- trigonal Ga$_{3}$N$_{2}$P (space group P3m1): DFT (PBEsol) cell volume V 84.06 Å³, number of atoms in the cell 6
- Na3Li(SO4)2·6H2O (space group R3c): r2SCAN+rVV10 cell volume (hexagonal axes, 192 atoms) 1780 Å³
- triclinic Zn$_{3}$CdSSe$_{2}$Te (space group P1): PET-MAD-S 1.6 (machine-learned potential) unit cell volume (8 atoms) 197.3 Å³
- cubic AgAuS (space group Fd$\bar{3}$m): r2SCAN+rVV10 unit cell volume 1188 Å³, number of atoms in the cell 48, volume per atom 24.75 Å³
- tetragonal LaFeSi (space group P4/nmm): DFT (r2SCAN) cell volume V 124.0 Å³, number of formula units Z 2
- trigonal WSn$_{2}$S$_{4}$Se$_{2}$ (space group P3m1): r2SCAN+D3(BJ) cell volume 202.7 Å³, number of atoms in the cell 9
- monoclinic LaMoBO$_{6}$ (space group P2$_{1}$): r2SCAN+rVV10 volume of the unit cell (18 atoms) 228.1 Å³
- Zr6Zn4InSn (space group I4/mmm): DFT (r2SCAN) volume of the conventional unit cell (24 atoms) 468.6 Å³
- hexagonal WNi$_{3}$ (space group P6$_{3}$/mmc): DFT (PBEsol) unit cell volume 92.30 Å³, number of formula units Z 2, volume per atom 11.54 Å³
- orthorhombic Ba$_{5}$RhBi$_{2}$ (space group Pbam): r2SCAN+rVV10 unit-cell volume (16 atoms) 633.4 Å³
- Zr5BN4 (space group I4/m): DFT (r2SCAN) volume of the unit cell 250.8 Å³, number of formula units Z 2
- rhombohedral gallium(III) sulfide (space group R$\bar{3}$c): vdW-DF unit cell volume (hexagonal axes) 605.4 Å³, number of formula units Z 6, volume per atom 20.18 Å³
- monoclinic Sc$_{2}$TiPd$_{3}$ (space group P2/m): DFT (PBEsol) cell volume 101.0 Å³, number of formula units Z 1
- cubic lithium gold nitride Li2AuN (space group F-43m): DFT (PBEsol) unit cell volume 179.7 Å³, number of formula units Z 4
- trigonal PbMg$_{7}$S$_{6}$Se$_{2}$ (space group P3m1): hybrid DFT (HSE06) unit cell volume (16 atoms) 397.6 Å³
- tetragonal HfSiAs (space group P4/nmm): DFT (r2SCAN) unit-cell volume 105.7 Å³, number of atoms in the cell 6, volume per atom 17.62 Å³
- orthorhombic CrFeCoGaC (space group Pmmm): SevenNet-0 (machine-learned potential) unit cell volume (5 atoms) 54.69 Å³, volume per atom 10.94 Å³
- trigonal Ta$_{2}$Ge$_{3}$Si (space group P3$_{1}$12): DFT (r2SCAN) conventional cell volume (18 atoms) 281.2 Å³
- monoclinic W$_{5}$Mo$_{7}$ (space group C2/m): DFT (r2SCAN) cell volume (24 atoms) 378.0 Å³
- orthorhombic Pb$_{2}$TiTcO$_{6}$ (space group Pma2): DFT (r2SCAN) unit cell volume 504.0 Å³, number of atoms in the cell 40
- trigonal In$_{2}$Al(BO$_{3}$)$_{3}$ (space group P$\bar{3}$c1): hybrid DFT (HSE06) unit cell volume (Z = 2) 286.8 Å³
- hexagonal Y$_{3}$Ir$_{2}$AuIn$_{3}$ (space group P$\bar{6}$2m): DFT (r2SCAN) cell volume V 195.2 Å³, number of formula units Z 1
- HfSSe (space group C2/m): PET-OMat-S+D3(BJ) (machine-learned potential) volume of the conventional unit cell (Z = 4) 277.1 Å³, volume per atom 23.10 Å³
- orthorhombic MnFe$_{2}$Ni$_{3}$ (space group Pmmm): MEAM (force field) volume of the conventional unit cell (6 atoms) 69.40 Å³